DFT results

crystal  space group  system  theory  remark  result
CH8AsN3O4  P21/c, monoclinic  -  r2SCAN+rVV10 shifted to the HSE06 gap  -  photon energy at which the direct absorption coefficient reaches 1 μm⁻¹ 6.39 eV; calculated absorption edge offset above E_g 0.65 eV; photon energy at which the direct absorption coefficient reaches 10 μm⁻¹ 7.21 eV; direct contribution to the absorption coefficient at 589 nm 0.00 per μm; ideal solar cell efficiency η (thickness L = 0.5 μm, direct absorption) 0.0 %
AlB2-type YSi2(11-20)/Ga(001) interface  -  -  r2SCAN+rVV10  -  work of separation W_sep 1.30 J m-2; shortest interfacial contact distance 2.52 Å; work function of YSi2 minus that of Ga -0.41 eV
monoclinic gallium(III) selenide  -  V_Se, site 4a at 0.13 0.41 0.36  r2SCAN with HSE06 band edges  -  ZPL (h⁺ capture at q = -1) 1.79 eV; Franck-Condon shift d_FC for capture of a hole by a center of charge -1 0.48 eV; mean phonon energy ħω for hole capture at q = -1 17 meV; lower bound to the Huang-Rhys S factor for hole capture at a centre in charge state -1 28.1; classical nonradiative hole-trapping barrier (defect charge -1 before capture) 0.91 eV; PL peak position for radiative hole capture by the -1 charge state 1.32 eV
Ru2GaSr6O12  C2/m, monoclinic  -  DFT-r2SCAN  without LO-TO splitting  highest-frequency Γ mode without LO–TO splitting 772 1/cm
Ba3MoN4  Pbca  neutral Mo vacancy, Mo-rich  DFT-r2SCAN  -  variation of the total magnetic moment 0.0 μ_B
Fe3Cd2O8  C2, monoclinic  -  DFT-HSE06  -  calculated smallest direct band-gap energy E_g,dir 1.52 eV
Ba4Sn3O10  I4/mmm  at 300 K  DFT-r2SCAN  -  third-order force as a percentage of the second-order force for classical thermal displacements 16; percent 4-phonon contribution to τ⁻¹ of heat-carrying phonons 9; percentage contribution of tunneling to thermal conductivity 8
Mo2WNb2  I4/mmm, tetragonal  -  DFT-r2SCAN  -  ρλ along the c-axis 9.135 10⁻¹⁶ Ω m²